GaInLu2O6 (P-6m2) | DFT (PBEsol) (remark: doubtful) | cell volume V: 127.9 Å³ | number of formula units Z: 1